Calculated properties

crystal; symmetry; method; result
Ag2CuIn2; C2/m; PET-MAD-S 1.6 (machine-learned potential); "conventional cell volume 185.6 Å³; number of atoms in the cell 10"
PbO; Cmcm; rev-vdW-DF2; unit cell volume (8 atoms) 189.1 Å³
CaSbAsO6; P312; revTPSS; "cell volume V 114.7 Å³; number of formula units Z 1"
ZnSiSbP; I212121; vdW-DF3-opt2; "conventional cell volume 368.0 Å³; number of atoms in the cell 16; volume per atom 23.00 Å³"
Heusler Ni2ZrGa; -; r2SCAN; "unit cell volume 222.9 Å³; number of atoms in the cell 16"
Co3NiGe4; R3; PBE; unit cell volume (hexagonal axes, 24 atoms) 302.7 Å³
SnWO5; Pmc21; PBEsol; "unit-cell volume (Z = 2) 230.3 Å³; volume per atom 16.45 Å³"
Se2I; C2/m; LDA; "conventional cell volume 352.7 Å³; number of atoms in the cell 12"
PdLi3; Pm-3m; MACE-MPA-0 (machine-learned potential); unit cell volume (Z = 1) 60.11 Å³
Ca4ZnSi7; P-6m2; r2SCAN; "unit cell volume (12 atoms) 245.8 Å³; volume per atom 20.48 Å³"
zinc-blende AlP; F-43m; GFN1-xTB (tight binding); "conventional cell volume 172.0 Å³; number of formula units Z 4"
kesterite Cu2ZnSnSe4; I-4; PBE; "unit cell volume 383.8 Å³; number of formula units Z 2"
Ca2CuO2Cl2; I4/mmm; LDA; "unit cell volume 207.5 Å³; number of formula units Z 2"
RuAl2; I4/mmm; r2SCAN; "cell volume V 82.22 Å³; number of formula units Z 2"
Cs2Li4BiSb; Pmm2; PBEsol; "cell volume V 252.6 Å³; number of atoms in the cell 8"
CaDy3CrMn3B16; Pm; r2SCAN; cell volume V (24 atoms) 232.6 Å³
K2Sb2Al2O7; P-3m1; PET-OMat-S+D3(BJ) (machine-learned potential); "unit cell volume 225.1 Å³; number of formula units Z 1"
BaC2; C2/m; HSE06; unit cell volume (Z = 4) 279.3 Å³
SiI2Br; C2/m; r²SCAN+rVV10; "cell volume V 625.0 Å³; number of formula units Z 4"
CoFe3; C2/m; MACE-MPA-0 (machine-learned potential); unit cell volume (Z = 2) 94.49 Å³
Co2PtNi2Al5; P4/mmm; r2SCAN; cell volume V (10 atoms) 120.8 Å³
alpha-HoSF; -; r2SCAN; "volume of the unit cell 95.34 Å³; number of atoms in the cell 6"
Hf3Ta5C5; Cm; PBEsol; cell volume (Z = 2) 350.8 Å³
Pt3PdFe4; P4mm; LDA; "cell volume V 103.7 Å³; number of formula units Z 1"